Simulation summary

Calculations on the point defect V_S in RhSnS (rhodium tin sulfide) [No. 14] (growth conditions most conducive to defect formation) with r2SCAN with HSE06 band edges (remark: further charges may be stable) yield a ΔEf(q = +2) with the Fermi energy at the VBM of 2.57 eV, a ΔEf(q = +1) with the Fermi energy at the VBM of 2.25 eV, a ΔEf(q = 0) with the Fermi energy at the VBM of 2.06 eV and a ΔEf(q = -2) with the Fermi energy at the VBM of 2.90 eV. Calculations on LiGeSbTe3 [No. 156] with r2SCAN yield an electronic part of the relative permittivity at the r²SCAN level of 23.02. With Boltzmann equation in r2SCAN+rVV10, with Rb's mass set to 204.4, we obtain for RbCuSe4 (rubidium copper selenide) [No. 19] (temperature: 300, mass of: Rb, mass: 204.4) a wave-like tunneling fraction of the lattice thermal conductivity at 300 K from the Boltzmann transport equation in r2SCAN with the mass of one element altered of 15.07 %, a r2SCAN BTE 4ph share of heat-carrying phonon scattering at T = 300 K with mass substitution on one element of 9.2 %, a phonon mean free path at 50% cumulative lattice thermal conductivity at 300 K (BTE, r2SCAN, one element's mass changed) of 12.0 nm, a BTE-calculated LTC along the a axis at 300 K using r2SCAN with one element assigned a different mass of 0.89 W/mK, a phonon thermal conductivity along the b axis at T = 300 K from r²SCAN Boltzmann transport calculations with the mass of one atomic species modified of 0.41 W/mK and a r²SCAN Boltzmann transport lattice thermal conductivity κ_lat along c at 300 K with an artificial mass for one element of 0.36 W/mK. Calculations on holes in InSn2Br5 [I4/mcm] with HSE06 + spin-orbit coupling yield a Seebeck coefficient at 300 K and a carrier concentration of 1e+18 cm⁻³ of 657 μV/K, a Seebeck coefficient at 300 K and a carrier concentration of 1e+19 cm⁻³ of 458 μV/K, a Seebeck coefficient at 300 K and a carrier concentration of 1e+20 cm⁻³ of 260 μV/K and a Seebeck coefficient at 300 K and a carrier concentration of 1e+21 cm⁻³ of 72 μV/K. With r2SCAN+rVV10, we obtain for Na2O2·8H2O [No. 15] an electric field gradient (EFG) Vzz at sodium nuclei of 0.54 ×10²¹ V/m², an asymmetry parameter of the electric field gradient at Na of 0.49, a modulus of the sodium nuclear quadrupole coupling e²Qq/h of 1.35 MHz and a max. NQR freq. (Na) of 0.701 MHz. With r2SCAN, we obtain for YbRe2 [P63/mmc] a bulk modulus B of 208 GPa. With r2SCAN+rVV10 shifted to the HSE06 gap, we obtain for AgCuZrTe3 (silver copper zirconium telluride) [No. 12] a theoretical blueshift of the absorption onset from the bandgap of 0.13 eV, an E_onset (direct absorption, α = 10/μm) of 1.52 eV, a direct absorption coefficient at 589 nm of 29 per μm and a η_max of an ideal 0.5 μm thick solar cell (direct transitions only) of 20.1 %. Calculations on Y2Ni3Si (yttrium nickel silicide) [No. 194] with r2SCAN yield a bulk modulus B of 126 GPa. Calculations on the Rh-Hg-Ga compound Rh2HgGa [No. 131] with r2SCAN (remark: doubtful) yield a density of states within about 0.4 eV of the Fermi energy of 0.446 states/eV per atom. Calculations on Y4HfN5 (yttrium hafnium nitride) [No. 87] with r2SCAN yield a heat of formation of -2.0 eV/atom. With r2SCAN+U, we obtain for Ba4YbMn3O12 (barium ytterbium manganese oxide) [No. 166] a number of electrons in occupied 3d states per Mn atom of 4.8, an occupied Mn 3d band centre relative to EF of -3.62 eV, a number of electrons in occupied 2p states per O atom of 5.1 and an occupied O 2p band centre relative to EF of -2.09 eV. With rVV10, we obtain for the Cd-Cr-Sn compound CdCrSn [No. 129] a magnetic moment of 0.0 Bohr magnetons per atom. Calculations on dizirconium carbide [No. 166] with r2SCAN yield a wavelength of the dip in reflectivity of 460 nm and a reflectance at the dip of 34 %. With r2SCAN+rVV10, we obtain for the La-Mg-Ni-Bi compound La2MgNiBi [No. 123] a g(EF) of 0.50 per eV per atom. With r2SCAN, we obtain for Cr2MnB2 (chromium manganese boride) [No. 127] a modulus of the manganese nuclear quadrupole coupling e²Qq/h of 8.52 MHz, a max. NQR freq. (Mn) of 2.36 MHz, an electric field gradient (EFG) Vzz at boron nuclei of -0.07 ×10²¹ V/m², an asymmetry parameter of the electric field gradient at B of 0.06, a modulus of the boron nuclear quadrupole coupling e²Qq/h of 0.071 MHz and a max. NQR freq. (B) of 0.035 MHz. Calculations on NiSbP [No. 198] with r2SCAN yield a bare plasma frequency ωpl of 2.05 eV, an RMS Fermi velocity of 3.28 ×10⁵ m/s and a resistivity–mean free path product (ρλ) of 41.7 ×10⁻¹⁶ Ω m². Calculations on BTO [No. 20] with r2SCAN yield a frequency of the strongest IR mode of 107 1/cm, an absolute infrared intensity of the most intense band of 865 km/mol, a summed IR intensity ΣI_IR of 7984 km/mol and a highest infrared-active longitudinal optical mode frequency of 780 1/cm. Calculations on CsSi(P2O7)F [P21] with r2SCAN yield a stiffness coefficient c44 of 11.2 GPa, a stiffness coefficient c55 of 21.2 GPa, a stiffness coefficient c66 of 50.1 GPa, a stiffness coefficient c15 of -3.8 GPa, a stiffness coefficient c25 of -7.1 GPa and a stiffness coefficient c35 of 0.1 GPa. Calculations on the point defect H_i in copper indium telluride [No. 122] with the study of a defect (r2SCAN+rVV10, against HSE06's band edges) yield a defect formation energy E_f (EF at midgap, most favorable chemical potentials) of 2.02 eV. With r2SCAN, we obtain for Sc5Ni4Ge6 (scandium nickel germanide) [No. 71] an atomic volume of 16 Å³ per atom. With r2SCAN, we obtain for the Sc-Zr-Nb-Zn compound ScZr2NbZn8 [No. 160] an electric field gradient (EFG) Vzz at scandium nuclei of -0.04 ×10²¹ V/m², an asymmetry parameter of the electric field gradient at Sc of 0.00, a modulus of the scandium nuclear quadrupole coupling e²Qq/h of 0.217 MHz, a max. NQR freq. (Sc) of 0.047 MHz, an electric field gradient (EFG) Vzz at niobium nuclei of -3.24 ×10²¹ V/m² and an asymmetry parameter of the electric field gradient at Nb of 0.00. Calculations on the point defect V_Zr in PZT 75/25 [No. 1] (Wyckoff site 1a, (x, y, z) = (0.14, 0.69, 0.37), atomic chemical potentials minimizing the defect formation energy) with r2SCAN with HSE06 band edges yield a ΔEf(q = +1) with the Fermi energy at the VBM of 3.80 eV, a ΔEf(q = 0) with the Fermi energy at the VBM of 4.67 eV, a ΔEf(q = -1) with the Fermi energy at the VBM of 5.37 eV and a ΔEf(q = -4) with the Fermi energy at the VBM of 7.88 eV. With r2SCAN, we obtain for Zn3(PO4)2·4H2O [P-1] a number of electrons in occupied 3d states per Zn atom of 9.9, a mean energy of the filled zinc 3d states measured from the valence band edge of -3.83 eV, a number of electrons in occupied 1s states per H atom of 0.4, a mean energy of the filled hydrogen 1s states measured from the valence band edge of -7.09 eV, a number of electrons in occupied 3p states per P atom of 1.0 and a mean energy of the filled phosphorus 3p states measured from the valence band edge of -4.96 eV. With r2SCAN + spin-orbit coupling, we obtain for KNaV2O6 (potassium sodium vanadium oxide) [No. 15] a spin-splitting energy ΔE (VB) of 0.00 meV, a k-linear spin-splitting coefficient of the valence band of 0.00 eV Å, a conduction band spin-splitting energy of 0.00 meV and a conduction-band spin-splitting coefficient α of 0.00 eV Å. With r2SCAN, we obtain for Pd5Bi2Sb2 (palladium bismuth antimonide) [No. 12] a stiffness coefficient c46 of -9.4 GPa. Calculations on anatase-type zirconium dioxide with r2SCAN shifted to the HSE06 gap yield an ordinary refractive index at 589 nm of 2.00 and a refractive index along the c axis at 589 nm of 1.98. When ZrO2 (phase not stated) is measured, the refractive index is 2.19 and the refractive index is 2.13. Calculations on the Mn-Rh-Bi compound MnRhBi [No. 216] with HSE06 yield a theoretical band gap of 0.0 eV. Calculations on ZrSi2C3 [No. 25] with r2SCAN yield a hole effective mass (harmonic mean over directions) of 0.886 m_0. Calculations on Ca2HfSe4 [Pbam] with r2SCAN+rVV10 yield an average Bader volume per Ca atom of 14.1 Å³, an average Bader volume per Hf atom of 13.4 Å³ and an average Bader volume per Se atom of 34.2 Å³. Calculations on the point defect F_Te in MgInAlTe4 (magnesium indium aluminum telluride) [No. 82] (growth conditions most conducive to defect formation) with r2SCAN+rVV10 with HSE06 band edges (remark: further charges may be stable) yield an E_form (EF at midgap) of 1.88 eV. Calculations on VFe2B4 [Immm] with r2SCAN yield a bulk modulus B of 243 GPa. Calculations on olivine-type calcium thiosilicate with r2SCAN yield a shortest Si–S distance of 2.11 Å and a shortest Ca–S distance of 2.77 Å.